First-principles data

r2SCAN meta-GGA predicts that monoclinic NaO5PTi (#14) has a √⟨u²⟩ per Cartesian component for Na at 0 K of 0.073 Å, a √⟨u²⟩ per Cartesian component for Ti at 0 K of 0.040 Å, a √⟨u²⟩ per Cartesian component for P at 0 K of 0.039 Å and a √⟨u²⟩ per Cartesian component for O at 0 K of 0.056 Å.

r2SCAN meta-GGA predicts that orthorhombic Cu5ScS4 (copper scandium sulfide) (#71) has a volume of 15.8 Å³/atom.

r2SCAN meta-GGA predicts that hexagonal Na5Ca3Pd intermetallic (#189) has a width of the photon-energy interval showing hyperbolic behaviour of 0.00 eV, a metric chroma (C*) of 8, a CIELAB lightness of 93, an a* of -2, a b* value of 8 and a lowest plasma energy ħω_p over all polarisations of 3.70 eV.

r2SCAN+rVV10 gives monoclinic LiBeBr3 (lithium beryllium bromide) (#11) a volume of 23.9 Å³/atom.

r2SCAN meta-GGA predicts that cubic ordered Ba0.25Sr0.75F2 (#221) has a bandgap pressure coefficient α_P of 52.7 meV/GPa, a calculated band-gap deformation potential dE_g/d ln V of -3.71 eV, a calculated direct-gap volume deformation potential a_V of -5.08 eV and a hydrostatic bulk modulus of 70.4 GPa.

PBEsol + SOC predicts that ScPd6Sb (P4/mmm) has an electron-phonon resistivity at 300 K of 28.0 micro-ohm cm.

r2SCAN + SOC gives tetragonal TaFe2Pd intermetallic (#123) a magneto-crystalline anisotropy energy density K_MCA of 6.45 MJ/m³, a magnetic anisotropy energy (MAE) of 1.1 meV per magnetic atom, an anisotropy field of 26 T, a magnetic hardness parameter of 4.63, a theoretical maximum energy product of 75 kJ/m³ and a magnetic polarization J (spin only) of 0.61 T.

r2SCAN meta-GGA predicts that the (001) surface of YMg2Co (P-1) (ending in Mg over Mg and Y) has an outward relaxation of surface Mg atoms relative to the slab center of -0.03 Å.

r2SCAN meta-GGA gives orthorhombic BaLaGe2 (barium lanthanum germanide) (#63) a plasma frequency ω_p of 1.56 eV, an RMS Fermi velocity of 3.50 ×10⁵ m/s, a ρ_0λ product of 76.5 ×10⁻¹⁶ Ω m², a lowest plasma frequency ω_p of 1.41 eV, a Drude plasma energy (maximum over directions) of 1.77 eV and a product of resistivity and electron mean free path along the most favourable axis of 62.1 ×10⁻¹⁶ Ω m².

DFT (PBEsol) gives CaNiSn (P4/nmm) a wavenumber of the lowest-lying optical phonon at the Brillouin zone centre (negative if imaginary) of 28.54 cm^-1.

r2SCAN+rVV10 predicts that trigonal CdSb2SeSnZn (#156) has a volume of 30.2 Å³/atom.

r2SCAN meta-GGA gives hexagonal B2CHfMo (#187) a modulus of rigidity of 184 GPa and a Young's modulus E of 454 GPa.

r2SCAN+rVV10 predicts that amorphous Sb31As12Se52Te5 (remark: a learned potential made the glass) has a density of 5.109 g/cm^3, an elastic modulus of 17.550 GPa, an average CN of 2.523, an average bond length d_avg of 2.615 Å and a formation energy per atom (E_form) of -0.128 eV/atom.

r2SCAN+U shifted to the HSE06 gap gives Na2CoTiF8 (Cmmm) an energy at which direct absorption first reaches 1 per micrometre of 4.06 eV, a calculated absorption onset relative to the band gap of 0.73 eV, an energy at which direct absorption first reaches 10 per micrometre of 4.14 eV, an absorption coefficient at 589 nm from direct transitions of 0.00 per μm and an ideal PCE at 0.5 μm absorber thickness (direct transitions only) of 0.2 %.

r2SCAN meta-GGA gives orthorhombic PdHfO4 (palladium hafnium oxide) (#29) a density of 8.54 g/cm^3, an energy above the lowest-energy combination of other phases of 51 meV/atom and an atomisation energy per atom of 5.71 eV/atom.

r2SCAN meta-GGA predicts that a magnesium substitutional on hafnium next to a nitrogen substitutional on oxygen in monoclinic HfO2 (#14) (remark: Mg_Hf–N_O(+3) has rearranged away from the named sites) has a (3+/2+) triple donor level above the valence band of 0.39 eV.

GW (G₀W₀@r2SCAN) predicts that monoclinic C6H4ClNO (#4) has a calculated E_gap of 2.17 eV.

r2SCAN+rVV10 predicts that a hexagonal WC(11-20)/fcc Au(111) junction has a separation work of 3.08 J/m², a shortest nearest-neighbour distance across the interface of 2.44 Å and a contact potential difference Φ(WC) − Φ(Au) of -0.522 eV.

r2SCAN meta-GGA predicts that tetragonal ZrTiSnO6 (zirconium titanium tin oxide) (#102) has a largest component of the Pockels tensor of 3.54 pm/V, a maximum n³r of 42.8 pm/V and a max. EO figure of merit n³r/ε_r (ε_r parallel to the field) of 1.24 pm/V.

HSE06 hybrid DFT predicts that the (21-31) surface of Zn2GeO4 (R-3) (ending in Zn over Zn and O, from the bulk band edges) has a surface electron affinity of 4.25 eV.

r2SCAN meta-GGA predicts that monoclinic ordered Sc3PTe1.5Se0.5 (#12) has a density of states at the Fermi level of 0.40 per eV per atom.

r2SCAN+rVV10 predicts that a-ZrO2-La2O3 (molar ratio 69.3:30.7) (remark: a learned potential made the glass; this method failed its lab check; its conductivities tend to be low) has a thermal conductivity at room temperature from Allen-Feldman theory of 0.798 W/mK and a 300 K thermal diffusivity of 0.354 mm²/s.

r2SCAN meta-GGA gives tetragonal CaRh2IrC (calcium rhodium iridium carbide) (#123) an atomization energy per atom with SOC of 5.53 eV/atom.

HSE06 hybrid DFT gives Cs2NaLi2I5 (C2/m) a calculated E_gap of 4.99 eV.